* YBiO<sub>3</sub> [#15]: r2SCAN meta-GGA highest polar longitudinal frequency 614 cm-1
* tetragonal spinel nickel chromite: r2SCAN+U and HSE06 highest polar longitudinal frequency 711 cm-1
* orthorhombic tin(II) fluoride: r2SCAN meta-GGA highest polar longitudinal frequency 511 cm-1
* ordered GeTe<sub>0.875</sub>Se<sub>0.125</sub> [#160]: r2SCAN and r2SCAN+rVV10 highest polar longitudinal frequency 191 cm-1
* TbScO<sub>3</sub> (terbium scandate) [#62]: r2SCAN meta-GGA highest polar longitudinal frequency 693 cm-1
* K<sub>3</sub>BeF<sub>5</sub> [#140]: r2SCAN meta-GGA highest polar longitudinal frequency 894 cm-1
* double perovskite strontium nickel tungstate [#87]: r2SCAN+U and HSE06 highest polar longitudinal frequency 768 cm-1
* Cs<sub>2</sub>Na<sub>2</sub>IrO<sub>4</sub> [#12]: r2SCAN and HSE06 highest polar longitudinal frequency 691 cm-1
* Zn<sub>2</sub>GeSe<sub>4</sub> [#121]: r2SCAN meta-GGA highest polar longitudinal frequency 291 cm-1
* MgSiAsP [#24]: r2SCAN meta-GGA highest polar longitudinal frequency 492 cm-1
* BaSbF<sub>7</sub> [#2]: r2SCAN meta-GGA highest polar longitudinal frequency 691 cm-1
* CdZn<sub>2</sub>Te<sub>3</sub> [#9]: r2SCAN and r2SCAN+rVV10 highest polar longitudinal frequency 200 cm-1